r2SCAN+rVV10 run on monoclinic RuCdCsBr6 [C2] finished: mean Bader charge (Cs) = 0.87 e, mean Bader charge (Cd) = 1.07 e, mean Bader charge (Ru) = 0.97 e, mean Bader charge (Br) = -0.49 e
HSE06+SOC run on orthorhombic Mg3SeS2 [Immm], electron transport finished: highest power factor over relaxation time (300 K) = 7.3 ×10¹⁰ W/(m K² s), highest power factor over relaxation time (600 K) = 20 ×10¹⁰ W/(m K² s), highest power factor over relaxation time (900 K) = 37 ×10¹⁰ W/(m K² s)